| crystal | space group | method | result |
|---|---|---|---|
| Bi2S | P-3m1 | PBE+D3(BJ) | cell volume V (12 atoms) 341.3 Å³; volume per atom 28.44 Å³ |
| L12 Au₃Cu | - | DFT (PBEsol) | cell volume V 62.77 Å³; number of formula units Z 1 |
| Rb₃CrH₆ | No. 225 | DFT (r2SCAN) | cell volume V (Z = 4) 688.0 Å³; volume per atom 17.20 Å³ |
| Na₂Ag₂F₉ | No. 12 | DFT (r2SCAN) | cell volume V 330.5 Å³; number of atoms in the cell 26; volume per atom 12.71 Å³ |